Formula & Symmetry & System & Functional & Remark & Result & measured \\
\hline
tetragonal NbAs(001)/orthorhombic AuSn$_4$(001) junction & - & - & r²SCAN+rVV10 & - & d$_{min}$ (film–substrate) 2.79 Å & - \\
NbFe$_x$Rh$_{1-x}$P (x = 0.5) & Pnma & random-alloy phase & r2SCAN & - & mass per unit volume 8.40 g/cm^3; V/V$_{Vegard}$ − 1 0.2 % & - \\
Cr1 Mn2 O9 Pb2 & P$\bar{1}$ & - & r²SCAN+U & - & N$_V$ (300 K) 2.4e+20 per cm³; separation of the two highest valence bands in the VBM spin channel 0.26 eV; energy separation between the spin-up and spin-down valence-band maxima 0.37 eV & - \\
As1 Ca2 O1 Sb1 Sr2 & I4mm & - & r²SCAN+rVV10 & - & absolute value of eQV_zz/h at the antimony nucleus 8.62 MHz; frequency of the uppermost Sb NQR line 2.59 MHz; As-site V$_{zz}$ -1.10 ×10²¹ V/m²; As quadrupolar asymmetry parameter η$_Q$ 0.00; absolute value of eQV_zz/h at the arsenic nucleus 8.30 MHz; frequency of the uppermost As NQR line 4.15 MHz & - \\
monoclinic HfO$_2$ & P2$_1$/c & (S$_{\mathrm{O}}$ + Nb$_{\mathrm{Hf}}$) complex & HSE06 & a level of Nb_Hf–S_O may be missing & trap level E$_t$ − E$_v$ (+3/+5) 1.29 eV; trap depth E$_c$ − E$_t$ (+3/+5) 4.40 eV; trap level E$_t$ − E$_v$ (+1/+3) 1.76 eV; trap depth E$_c$ − E$_t$ (+1/+3) 3.93 eV; trap level E$_t$ − E$_v$ (0/+1) 3.64 eV; trap depth E$_c$ − E$_t$ (0/+1) 2.04 eV & - \\
Bi2Se2IBr & Pm & - & HSE06+D3(BJ) & - & calculated band gap 1.8 eV & - \\
Ni2 Pd1 Rh6 & C2/m & - & r2SCAN & - & Ni 3d PDOS per atom integrated over occupied states 8.7; centre of gravity of the occupied Ni 3d states with respect to the Fermi energy -2.11 eV; Rh 4d PDOS per atom integrated over occupied states 8.2; centre of gravity of the occupied Rh 4d states with respect to the Fermi energy -2.99 eV; Pd 4d PDOS per atom integrated over occupied states 9.2; centre of gravity of the occupied Pd 4d states with respect to the Fermi energy -3.44 eV & - \\
C8H2Cu2N12O & C2/c & - & r²SCAN+rVV10 & - & μ_0M_s 0.074 T & - \\
MgMnSiO5 & P-1 & - & r²SCAN+U & - & m*$_{DOS}$ (electrons) 7.1 m_0; effective DOS N$_c$ (T = 300 K) 4.8e+20 per cm³; energy difference from the first conduction band to the next with the same spin 0.20 eV; effective hole mass 6.7 m_0; valence-band density-of-states effective mass 10 m_0; N$_V$ (300 K) 8.5e+20 per cm³ & - \\
Co1 Ni1 O6 Te2 & C2 & T/K = 300 & r²SCAN+U & - & median speed of the phonons responsible for heat conduction along the hardest heat-flow direction 1.5 km/s; τ$_{median}$ of heat carriers along the axis of smallest κ 9.4 ps & - \\
Co2 Fe3 & I4/mmm & - & PBEsol & - & spin polarization around the Fermi energy -41.71 %; maximum atom-resolved spin moment 2.531 Bohr magnetons; E$_{MAE}$ (easy axis > 0) -0.059 meV/atom; magnetocrystalline anisotropy energy density (positive for an easy axis) -0.868 MJ/m³; orbital magnetic moment of the most magnetic element 0.049 Bohr magnetons & Fe0.6Co0.4 (alloy): magnetic anisotropy constant = 0.0045 MJ/m³ (293 K, K1; composition in %) \\
Ni8 Rh1 V2 & C2/m & - & r2SCAN & - & modulus of elasticity in shear 106 GPa; tensile modulus 276 GPa; Poisson ratio 0.30; mass per unit volume 9.15 g/cm^3; bulk modulus 230 GPa; universal elastic anisotropy index 0.90 & - \\